Calculated properties

barium lanthanum copper sulfide BaLaCuS<sub>3</sub> (space group Pnma) by Meep, on r²SCAN with the gap of HSE06 => extinction ratio of the wire grid at 193 nm 36.1 dB, TM transmittance of the wire-grid polarizer at 193 nm 24 %
1T-tin disulfide by Meep, on r²SCAN with the gap of HSE06 => extinction ratio of the wire grid at 193 nm 30.5 dB, TM transmittance of the wire-grid polarizer at 193 nm 26 %
calcium aluminum sulfide CaAl<sub>2</sub>S<sub>3</sub> (space group C2/m) by Meep, on r²SCAN with the gap of HSE06 => extinction ratio of the wire grid at 193 nm 35.8 dB, TM transmittance of the wire-grid polarizer at 193 nm 23 %